Simulation summary

With HSE06+SOC, we obtain for conduction electrons in Ba3Sc(CO3)F7 [Cmcm, No. 63] (remark: The electrons are so heavy that they may hop rather than move in bands, which the calculation assumes) an absolute Seebeck coefficient S(T = 300 K) at doping level N = 1e+18 cm⁻³ of -743 uV/K, an absolute Seebeck coefficient S(T = 300 K) at doping level N = 1e+19 cm⁻³ of -545 uV/K, an absolute Seebeck coefficient S(T = 300 K) at doping level N = 1e+20 cm⁻³ of -347 uV/K and an absolute Seebeck coefficient S(T = 300 K) at doping level N = 1e+21 cm⁻³ of -152 uV/K.
With r2SCAN+SOC, we obtain for hole carriers in stannum indium sulfide (In4SnS8) [R3m, No. 160] (remark: The undoped crystal's own electrons and holes change the coefficient by 10 μV/K or more up to 10¹⁸ per cm³ at 600 K and up to 10¹⁹ at 900 K, and the second set's often at heavier doping and lower temperature too. Those values, of which some even have their sign reversed, hang on the gap, and on giving electrons and holes the same relaxation time. r2SCAN usually makes a gap too narrow. HSE06 gives these bands a gap of 1.26 eV) an absolute Seebeck coefficient S(T = 300 K) at doping level N = 1e+18 cm⁻³ of 738 uV/K, an absolute Seebeck coefficient S(T = 300 K) at doping level N = 1e+19 cm⁻³ of 539 uV/K, an absolute Seebeck coefficient S(T = 300 K) at doping level N = 1e+20 cm⁻³ of 340 uV/K and an absolute Seebeck coefficient S(T = 300 K) at doping level N = 1e+21 cm⁻³ of 140 uV/K.
Calculations on electrons in Ba2HfSe4 [I4/mmm] with HSE06+SOC yield an absolute Seebeck coefficient S(T = 300 K) at doping level N = 1e+18 cm⁻³ of -428 uV/K, an absolute Seebeck coefficient S(T = 300 K) at doping level N = 1e+19 cm⁻³ of -230 uV/K and an absolute Seebeck coefficient S(T = 300 K) at doping level N = 1e+20 cm⁻³ of -56 uV/K.
Calculations on conduction electrons in Rh2O3(II)-type indium oxide with HSE06+SOC yield an absolute Seebeck coefficient S(T = 300 K) at doping level N = 1e+18 cm⁻³ of -286 uV/K, an absolute Seebeck coefficient S(T = 300 K) at doping level N = 1e+19 cm⁻³ of -115 uV/K and an absolute Seebeck coefficient S(T = 300 K) at doping level N = 1e+20 cm⁻³ of -29 uV/K.
With HSE06+SOC, we obtain for hole carriers in Cs2RbYF6 [Fm-3m, No. 225] an absolute Seebeck coefficient S(T = 300 K) at doping level N = 1e+18 cm⁻³ of 810 uV/K, an absolute Seebeck coefficient S(T = 300 K) at doping level N = 1e+19 cm⁻³ of 612 uV/K, an absolute Seebeck coefficient S(T = 300 K) at doping level N = 1e+20 cm⁻³ of 414 uV/K and an absolute Seebeck coefficient S(T = 300 K) at doping level N = 1e+21 cm⁻³ of 222 uV/K.
With r2SCAN+SOC, we obtain for hole carriers in 4H-zinc selenide an absolute Seebeck coefficient S(T = 300 K) at doping level N = 1e+18 cm⁻³ of 499 uV/K, an absolute Seebeck coefficient S(T = 300 K) at doping level N = 1e+19 cm⁻³ of 306 uV/K, an absolute Seebeck coefficient S(T = 300 K) at doping level N = 1e+20 cm⁻³ of 135 uV/K and an absolute Seebeck coefficient S(T = 300 K) at doping level N = 1e+21 cm⁻³ of 33 uV/K.
With r2SCAN+SOC, we obtain for conduction electrons in Ag2ZnSiTe4 [I-42m, No. 121] (remark: The undoped crystal's own electrons and holes change the coefficient by 10 μV/K or more up to 10¹⁸ per cm³ at 600 K and up to 10¹⁹ at 900 K, and the second set's often at heavier doping and lower temperature too. Those values hang on the gap, and on giving electrons and holes the same relaxation time. r2SCAN usually makes a gap too narrow. HSE06 gives these bands a gap of 0.75 eV) an absolute Seebeck coefficient S(T = 300 K) at doping level N = 1e+18 cm⁻³ of -218 uV/K, an absolute Seebeck coefficient S(T = 300 K) at doping level N = 1e+19 cm⁻³ of -125 uV/K and an absolute Seebeck coefficient S(T = 300 K) at doping level N = 1e+20 cm⁻³ of -64 uV/K.
Calculations on conduction electrons in PdP2O6 [C2/c, No. 15] with HSE06+SOC yield an absolute Seebeck coefficient S(T = 300 K) at doping level N = 1e+18 cm⁻³ of -688 uV/K, an absolute Seebeck coefficient S(T = 300 K) at doping level N = 1e+19 cm⁻³ of -490 uV/K, an absolute Seebeck coefficient S(T = 300 K) at doping level N = 1e+20 cm⁻³ of -294 uV/K and an absolute Seebeck coefficient S(T = 300 K) at doping level N = 1e+21 cm⁻³ of -119 uV/K.
With HSE06+SOC, we obtain for hole carriers in BaHfV2O8 [P-3m1, No. 164] an absolute Seebeck coefficient S(T = 300 K) at doping level N = 1e+18 cm⁻³ of 631 uV/K, an absolute Seebeck coefficient S(T = 300 K) at doping level N = 1e+19 cm⁻³ of 432 uV/K, an absolute Seebeck coefficient S(T = 300 K) at doping level N = 1e+20 cm⁻³ of 235 uV/K and an absolute Seebeck coefficient S(T = 300 K) at doping level N = 1e+21 cm⁻³ of 75 uV/K.
Calculations on conduction electrons in lead zirconate (PbZrO3) [Imma, No. 74] with r2SCAN+SOC yield an absolute Seebeck coefficient S(T = 300 K) at doping level N = 1e+18 cm⁻³ of -369 uV/K, an absolute Seebeck coefficient S(T = 300 K) at doping level N = 1e+19 cm⁻³ of -182 uV/K and an absolute Seebeck coefficient S(T = 300 K) at doping level N = 1e+20 cm⁻³ of -55 uV/K.
Calculations on conduction electrons in rubidium strontium phosphate (RbSrPO4) [Pnma, No. 62] with r2SCAN+SOC yield an absolute Seebeck coefficient S(T = 300 K) at doping level N = 1e+18 cm⁻³ of -391 uV/K, an absolute Seebeck coefficient S(T = 300 K) at doping level N = 1e+19 cm⁻³ of -201 uV/K and an absolute Seebeck coefficient S(T = 300 K) at doping level N = 1e+20 cm⁻³ of -62 uV/K.
Calculations on hole carriers in cesium pentafluorotellurate(IV) (CsTeF5) [Pnma, No. 62] with HSE06+SOC (remark: The holes are so heavy that they may hop rather than move in bands, which the calculation assumes) yield an absolute Seebeck coefficient S(T = 300 K) at doping level N = 1e+18 cm⁻³ of 773 uV/K, an absolute Seebeck coefficient S(T = 300 K) at doping level N = 1e+19 cm⁻³ of 575 uV/K, an absolute Seebeck coefficient S(T = 300 K) at doping level N = 1e+20 cm⁻³ of 377 uV/K and an absolute Seebeck coefficient S(T = 300 K) at doping level N = 1e+21 cm⁻³ of 179 uV/K.
Calculations on conduction electrons in calcium oxalate (CaC2O4) [Pmna, No. 53] with r2SCAN+SOC yield an absolute Seebeck coefficient S(T = 300 K) at doping level N = 1e+18 cm⁻³ of -732 uV/K, an absolute Seebeck coefficient S(T = 300 K) at doping level N = 1e+19 cm⁻³ of -534 uV/K, an absolute Seebeck coefficient S(T = 300 K) at doping level N = 1e+20 cm⁻³ of -337 uV/K and an absolute Seebeck coefficient S(T = 300 K) at doping level N = 1e+21 cm⁻³ of -148 uV/K.
Calculations on conduction electrons in La2GaN3 [C2/c, No. 15] with HSE06+SOC yield an absolute Seebeck coefficient S(T = 300 K) at doping level N = 1e+18 cm⁻³ of -523 uV/K, an absolute Seebeck coefficient S(T = 300 K) at doping level N = 1e+19 cm⁻³ of -329 uV/K, an absolute Seebeck coefficient S(T = 300 K) at doping level N = 1e+20 cm⁻³ of -162 uV/K and an absolute Seebeck coefficient S(T = 300 K) at doping level N = 1e+21 cm⁻³ of -56 uV/K.
With HSE06+SOC, we obtain for conduction electrons in AgMgGaSe3 [Cm, No. 8] an absolute Seebeck coefficient S(T = 300 K) at doping level N = 1e+18 cm⁻³ of -264 uV/K, an absolute Seebeck coefficient S(T = 300 K) at doping level N = 1e+19 cm⁻³ of -101 uV/K and an absolute Seebeck coefficient S(T = 300 K) at doping level N = 1e+20 cm⁻³ of -28 uV/K.
With r2SCAN+SOC, we obtain for conduction electrons in barium triflate (BaC2S2O6F6) [C2/c, No. 15] an absolute Seebeck coefficient S(T = 300 K) at doping level N = 1e+18 cm⁻³ of -665 uV/K, an absolute Seebeck coefficient S(T = 300 K) at doping level N = 1e+19 cm⁻³ of -467 uV/K, an absolute Seebeck coefficient S(T = 300 K) at doping level N = 1e+20 cm⁻³ of -273 uV/K and an absolute Seebeck coefficient S(T = 300 K) at doping level N = 1e+21 cm⁻³ of -99 uV/K.
With r2SCAN+SOC, we obtain for conduction electrons in lithium hexafluorosilicate (Li2SiF6) [P321, No. 150] an absolute Seebeck coefficient S(T = 300 K) at doping level N = 1e+18 cm⁻³ of -440 uV/K, an absolute Seebeck coefficient S(T = 300 K) at doping level N = 1e+19 cm⁻³ of -247 uV/K and an absolute Seebeck coefficient S(T = 300 K) at doping level N = 1e+20 cm⁻³ of -88 uV/K.
Calculations on hole carriers in Ba3In2(PO4)4 [P2_1/c, No. 14] with HSE06+SOC (remark: The holes are so heavy that they may hop rather than move in bands, which the calculation assumes) yield an absolute Seebeck coefficient S(T = 300 K) at doping level N = 1e+18 cm⁻³ of 724 uV/K, an absolute Seebeck coefficient S(T = 300 K) at doping level N = 1e+19 cm⁻³ of 525 uV/K, an absolute Seebeck coefficient S(T = 300 K) at doping level N = 1e+20 cm⁻³ of 327 uV/K and an absolute Seebeck coefficient S(T = 300 K) at doping level N = 1e+21 cm⁻³ of 132 uV/K.
Calculations on hole carriers in Ag2In2SeS3 [C2, No. 5] with HSE06+SOC yield an absolute Seebeck coefficient S(T = 300 K) at doping level N = 1e+18 cm⁻³ of 474 uV/K, an absolute Seebeck coefficient S(T = 300 K) at doping level N = 1e+19 cm⁻³ of 285 uV/K, an absolute Seebeck coefficient S(T = 300 K) at doping level N = 1e+20 cm⁻³ of 143 uV/K and an absolute Seebeck coefficient S(T = 300 K) at doping level N = 1e+21 cm⁻³ of 64 uV/K.
With HSE06+SOC, we obtain for holes in Ca3PN [Pm-3m] an absolute Seebeck coefficient S(T = 300 K) at doping level N = 1e+18 cm⁻³ of 453 uV/K, an absolute Seebeck coefficient S(T = 300 K) at doping level N = 1e+19 cm⁻³ of 263 uV/K, an absolute Seebeck coefficient S(T = 300 K) at doping level N = 1e+20 cm⁻³ of 108 uV/K and an absolute Seebeck coefficient S(T = 300 K) at doping level N = 1e+21 cm⁻³ of 29 uV/K.
With r2SCAN+SOC, we obtain for electrons in CaGa4O7 [C2/c] an absolute Seebeck coefficient S(T = 300 K) at doping level N = 1e+18 cm⁻³ of -366 uV/K, an absolute Seebeck coefficient S(T = 300 K) at doping level N = 1e+19 cm⁻³ of -180 uV/K and an absolute Seebeck coefficient S(T = 300 K) at doping level N = 1e+20 cm⁻³ of -53 uV/K.
With r2SCAN+SOC, we obtain for conduction electrons in Zn2Sn2Sb3As [C2, No. 5] (remark: The undoped crystal's own electrons and holes change the coefficient by 10 μV/K or more up to 10¹⁸ per cm³ at 300 K, up to 10¹⁹ at 600 K and up to 10¹⁹ at 900 K, and the second set's often at heavier doping and lower temperature too. Those values hang on the gap, and on giving electrons and holes the same relaxation time. r2SCAN usually makes a gap too narrow. HSE06 gives these bands a gap of 0.35 eV) an absolute Seebeck coefficient S(T = 300 K) at doping level N = 1e+20 cm⁻³ of -48 uV/K.
With HSE06+SOC, we obtain for holes in Li4TiO4 [Cmcm] an absolute Seebeck coefficient S(T = 300 K) at doping level N = 1e+18 cm⁻³ of 740 uV/K, an absolute Seebeck coefficient S(T = 300 K) at doping level N = 1e+19 cm⁻³ of 543 uV/K, an absolute Seebeck coefficient S(T = 300 K) at doping level N = 1e+20 cm⁻³ of 351 uV/K and an absolute Seebeck coefficient S(T = 300 K) at doping level N = 1e+21 cm⁻³ of 182 uV/K.
Calculations on hole carriers in Ca2ZrTiSi2O10 [P-1, No. 2] with HSE06+SOC yield an absolute Seebeck coefficient S(T = 300 K) at doping level N = 1e+18 cm⁻³ of 683 uV/K, an absolute Seebeck coefficient S(T = 300 K) at doping level N = 1e+19 cm⁻³ of 485 uV/K, an absolute Seebeck coefficient S(T = 300 K) at doping level N = 1e+20 cm⁻³ of 290 uV/K and an absolute Seebeck coefficient S(T = 300 K) at doping level N = 1e+21 cm⁻³ of 124 uV/K.